Simulation summary

At the DFT (PBEsol) level, Cd substituting for Hg (next to 1 S and 3 Se) in Hg3SSe2 (Cm) (1 in 18) shows a substitution energy of -0.74 eV.

At the DFT (r2SCAN) level, monoclinic U2Mo3Si4 (P21/c) shows a bulk modulus of 163 GPa.

At the r2SCAN+rVV10 with HSE06 band edges level, P21/c La2Si2O7(100) on P63/mmc BaAgSb(0001) shows a valence offset (film less substrate) of -5.11 eV and a conduction offset (film less substrate) of 1.49 eV.

According to r2SCAN+U, cubic Fr2LiPuBr6 (Fm-3m) has an energy above hull of 0.0 meV/atom and a density of 5.44 g/cm³.

According to r2SCANh, tetragonal SnC (tin carbide) (P42/mnm) (+1% strain along [001], no Poisson relaxation) has a calculated smallest direct gap of 1.706 eV.

At the r2SCAN+rVV10 level, melt-quenched amorphous GeAsTe (atomic ratio Ge:As:Te = 44:6:50) (remark: a learned potential made the glass; its conductivities tend to be high) shows a Cahill-Pohl minimum thermal conductivity at 300 K of 0.30 W/(m K), a Cahill-Pohl minimum thermal conductivity at high temperature of 0.31 W/(m K), a longitudinal speed of sound of 2.58 km/s and a transverse speed of sound of 1.40 km/s.

According to DFT (PBEsol), trigonal NiCu2Zn3 (P-3m1) has a volume of 12.0 Å³ per atom.

At the DFT (r2SCAN) level, tetragonal Ti2MnCoRh2Ga2 (P-4m2) shows a formation energy of -0.66 eV per atom.

At the DFT (r2SCAN) level, Sc3GeS2 (P-3m1) shows a volume of 18.9 Å³ per atom.

According to DFT (r2SCAN), monoclinic Y2NiRh (P21/m) has a states at the Fermi level per eV per atom of its element (Y 4d) of 0.56, a states at the Fermi level per eV per atom of its element (Ni 3d) of 0.36 and a states at the Fermi level per eV per atom of its element (Rh 4d) of 0.29.

At the DFT (r2SCAN) level, monoclinic TiVZn (P21/m) (remark: metallic, and in good metals electrons carry most of the heat) shows a bulk over shear modulus of 1.74, a longitudinal sound speed of 5.72 km/s, a transverse sound speed of 3.27 km/s, a mean sound speed of 3.63 km/s, a Debye temperature of 438 K and a minimum lattice thermal conductivity of 1.1 W/(m K).

At the DFT (r2SCAN) level, tetragonal YCo9Zn2 (P4/mbm) shows a magnetisation of 1.12 T and a spin polarisation at Fermi level of -51 %.

According to hybrid DFT (HSE06), tetragonal TiMo3 (P4/mmm) (remark: doubtful: it includes the strain energy of another functional's geometry) has an energy relative to the Immm structure of 48.77 meV/atom.

At the SevenNet-l3i5 (machine-learned potential) level, monoclinic Li4NiPtSe4 (Cm) shows a formation energy of -0.81 eV per atom.

According to PET-OMat-S (machine-learned potential), C40 VSi2 (P6422) (remark: without LO-TO splitting) has a highest zone-center phonon frequency of 423 cm⁻¹.

According to r2SCAN+rVV10, monoclinic ZrSn2S5Se (Cm) has a mean electron effective mass of 0.86 electron masses.

According to DFT (r2SCAN), Sc5Rh4Zn (P4/mmm) has a wavelength (dip in reflectance) of 400 nm and a reflectance (dip in reflectance) of 30 %.

According to DFT (PBEsol), monoclinic Li6Pb4TaNbN8 (C2) (using the Li6Ba4TaNbN8 cell parameters) has a mean distance to the nearest neighbour of 2.083 Å and a mean distance from the Pb site to its 16 nearest neighbours of 3.160 Å.

At the DFT (PBEsol) level, TiNbMo3Al (Amm2) shows a lowest optical phonon at the zone centre (negative if imaginary) of 81.57 cm⁻¹.

According to HSE06 + SOC, monoclinic AgMg2InSe4 (Cm) has a undoped conductivity over relaxation time (best conducting, 600 K) of 0.00013 ×10¹⁸ per Ω m s, a undoped conductivity over relaxation time (best conducting, 900 K) of 0.0088 ×10¹⁸ per Ω m s, a undoped conductivity over relaxation time (second, 600 K) of 7.7e-05 ×10¹⁸ per Ω m s, a undoped conductivity over relaxation time (second, 900 K) of 0.0053 ×10¹⁸ per Ω m s, a undoped conductivity over relaxation time (third, 600 K) of 5.8e-05 ×10¹⁸ per Ω m s and a undoped conductivity over relaxation time (third, 900 K) of 0.0040 ×10¹⁸ per Ω m s.

According to PET-OMAD-S (machine-learned potential), orthorhombic Mg2CdHgS2Se2 (Pmm2) has a bulk modulus of 52 GPa.

According to hybrid DFT (HSE06), orthorhombic LaRhSi (Pnma) has a calculated band gap of 0.00 eV. In experiments on LaRhSi (cubic, P213), the band gap is 0 eV (a metal, no gap).

At the DFT (PBEsol) level, AcScSeO6 (P312) (on the lattice of AcScTeO6) shows a calculated band gap of 1.95 eV.

At the r2SCAN+rVV10 with HSE06 band edges level, a missing Si atom (VSi) in monoclinic SiS2 (silicon disulfide) (P21/c) (Δμ at the growth limit of lowest defect ΔHf) (remark: further charges may be stable) shows a formation energy with Fermi level at valence band top (charge +2) of 0.43 eV, a formation energy with Fermi level at valence band top (charge +1) of 1.28 eV, a formation energy with Fermi level at valence band top (charge 0) of 2.03 eV, a formation energy with Fermi level at valence band top (charge -1) of 4.66 eV, a formation energy with Fermi level at valence band top (charge -2) of 7.16 eV and a formation energy with Fermi level at valence band top (charge -3) of 11.76 eV.